DFT results

Q: What does r2SCAN with spin–orbit coupling give for In<sub>3</sub>IBr<sub>2</sub> in I4/mmm?
A: The spin splitting of the valence band is 0.00 meV, the linear spin-splitting coefficient for holes is 0.00 eV Å, the SOC-induced conduction-band spin splitting is 0.00 meV and the conduction-band spin-splitting coefficient α is 0.00 eV Å.

Task: estimate the r2SCAN with spin–orbit coupling result for CaSiO<sub>3</sub> in C2/c.
Answer: spin splitting of the valence band 0.00 meV, linear spin-splitting coefficient for holes 0.00 eV Å, SOC-induced conduction-band spin splitting 0.00 meV and conduction-band spin-splitting coefficient α 0.00 eV Å

Task: estimate the r2SCAN with spin–orbit coupling result for C10H13Cl2NO4 in P-1.
Answer: spin splitting of the valence band 0.00 meV, linear spin-splitting coefficient for holes 0.00 eV Å, SOC-induced conduction-band spin splitting 0.00 meV and conduction-band spin-splitting coefficient α 0.00 eV Å

Task: estimate the r2SCAN with spin–orbit coupling result for BaP4O11 in P21/c.
Answer: spin splitting of the valence band 0.00 meV, linear spin-splitting coefficient for holes 0.00 eV Å, SOC-induced conduction-band spin splitting 0.00 meV and conduction-band spin-splitting coefficient α 0.00 eV Å

Q: What does r2SCAN with spin–orbit coupling give for KPa(AsO<sub>4</sub>)<sub>2</sub> in P-3m1?
A: The spin splitting of the valence band is 0.00 meV, the linear spin-splitting coefficient for holes is 0.00 eV Å, the SOC-induced conduction-band spin splitting is 0.00 meV and the conduction-band spin-splitting coefficient α is 0.00 eV Å.

Q: What does r2SCAN with spin–orbit coupling give for C<sub>11</sub>H<sub>7</sub>ClO<sub>3</sub> in P-1?
A: The spin splitting of the valence band is 0.00 meV, the linear spin-splitting coefficient for holes is 0.00 eV Å, the SOC-induced conduction-band spin splitting is 0.00 meV and the conduction-band spin-splitting coefficient α is 0.00 eV Å.

Q: What does r2SCAN with spin–orbit coupling give for C3H5N3S in P21/c?
A: The spin splitting of the valence band is 0.00 meV, the linear spin-splitting coefficient for holes is 0.00 eV Å, the SOC-induced conduction-band spin splitting is 0.00 meV and the conduction-band spin-splitting coefficient α is 0.00 eV Å.

Task: estimate the r2SCAN with spin–orbit coupling result for BiIn<sub>3</sub>S<sub>4</sub> in Cc.
Answer: spin splitting of the valence band 100 meV, linear spin-splitting coefficient for holes 0.70 eV Å, SOC-induced conduction-band spin splitting 26 meV and conduction-band spin-splitting coefficient α 0.75 eV Å

Q: What does r2SCAN with spin–orbit coupling give for KAlSnS<sub>4</sub> in I-4?
A: The spin splitting of the valence band is 0.00 meV and the SOC-induced conduction-band spin splitting is 0.00 meV.

Q: What does r2SCAN with spin–orbit coupling give for NaBaClF<sub>2</sub> in P4mm?
A: The spin splitting of the valence band is 0.00 meV, the SOC-induced conduction-band spin splitting is 0.00 meV and the conduction-band spin-splitting coefficient α is 0.06 eV Å.

Task: estimate the r2SCAN with spin–orbit coupling result for C7H14CdN2O11P2 in P-1.
Answer: spin splitting of the valence band 0.00 meV, linear spin-splitting coefficient for holes 0.00 eV Å, SOC-induced conduction-band spin splitting 0.00 meV and conduction-band spin-splitting coefficient α 0.00 eV Å

Task: estimate the r2SCAN with spin–orbit coupling result for SrBi2Nb2O9 in Cmc21.
Answer: spin splitting of the valence band 0.00 meV, SOC-induced conduction-band spin splitting 6 meV and conduction-band spin-splitting coefficient α 0.18 eV Å

Q: What does r2SCAN with spin–orbit coupling give for La<sub>3</sub>InSe<sub>6</sub> in Cmc2<sub>1</sub>?
A: The spin splitting of the valence band is 0.00 meV, the linear spin-splitting coefficient for holes is 0.05 eV Å and the SOC-induced conduction-band spin splitting is 1 meV.

Task: estimate the r2SCAN with spin–orbit coupling result for Ba<sub>4</sub>AsPO in Cmcm.
Answer: spin splitting of the valence band 0.00 meV, linear spin-splitting coefficient for holes 0.00 eV Å, SOC-induced conduction-band spin splitting 0.00 meV and conduction-band spin-splitting coefficient α 0.00 eV Å

Task: estimate the r2SCAN with spin–orbit coupling result for SF6 in C2/m.
Answer: spin splitting of the valence band 0.00 meV, linear spin-splitting coefficient for holes 0.00 eV Å, SOC-induced conduction-band spin splitting 0.00 meV and conduction-band spin-splitting coefficient α 0.00 eV Å

Q: What does r2SCAN with spin–orbit coupling give for BiCuO<sub>3</sub> in Pnma?
A: The spin splitting of the valence band is 0.00 meV, the linear spin-splitting coefficient for holes is 0.00 eV Å, the SOC-induced conduction-band spin splitting is 0.00 meV and the conduction-band spin-splitting coefficient α is 0.00 eV Å.

Q: What does r2SCAN with spin–orbit coupling give for RbPaF<sub>6</sub> in Cmme?
A: The spin splitting of the valence band is 0.00 meV, the linear spin-splitting coefficient for holes is 0.00 eV Å, the SOC-induced conduction-band spin splitting is 0.00 meV and the conduction-band spin-splitting coefficient α is 0.00 eV Å.

Task: estimate the r2SCAN with spin–orbit coupling result for Zn3Ga2(SeO3)6 in P21/c.
Answer: spin splitting of the valence band 0.00 meV, linear spin-splitting coefficient for holes 0.00 eV Å, SOC-induced conduction-band spin splitting 0.00 meV and conduction-band spin-splitting coefficient α 0.00 eV Å

Q: What does r2SCAN with spin–orbit coupling give for CaSnWO<sub>6</sub> in P-31c?
A: The spin splitting of the valence band is 0.00 meV, the linear spin-splitting coefficient for holes is 0.00 eV Å, the SOC-induced conduction-band spin splitting is 0.00 meV and the conduction-band spin-splitting coefficient α is 0.00 eV Å.

Task: estimate the r2SCAN with spin–orbit coupling result for TeO3 in C2/m.
Answer: spin splitting of the valence band 0.00 meV, linear spin-splitting coefficient for holes 0.00 eV Å, SOC-induced conduction-band spin splitting 0.00 meV and conduction-band spin-splitting coefficient α 0.00 eV Å

Task: estimate the r2SCAN with spin–orbit coupling result for Cs<sub>3</sub>LaAc<sub>2</sub>Te<sub>6</sub> in C2/m.
Answer: spin splitting of the valence band 0.00 meV, linear spin-splitting coefficient for holes 0.00 eV Å, SOC-induced conduction-band spin splitting 0.00 meV and conduction-band spin-splitting coefficient α 0.00 eV Å

Q: What does r2SCAN with spin–orbit coupling give for C6H12F6N2OSi in P21?
A: The spin splitting of the valence band is 0.00 meV and the SOC-induced conduction-band spin splitting is 0.00 meV.

Q: What does r2SCAN with spin–orbit coupling give for ScAsO4 in Cmcm?
A: The spin splitting of the valence band is 0.00 meV, the linear spin-splitting coefficient for holes is 0.00 eV Å, the SOC-induced conduction-band spin splitting is 0.00 meV and the conduction-band spin-splitting coefficient α is 0.00 eV Å.

Q: What does r2SCAN with spin–orbit coupling give for CsAgCu<sub>2</sub>Se<sub>2</sub> in C2/m?
A: The spin splitting of the valence band is 0.00 meV, the linear spin-splitting coefficient for holes is 0.00 eV Å, the SOC-induced conduction-band spin splitting is 0.00 meV and the conduction-band spin-splitting coefficient α is 0.00 eV Å.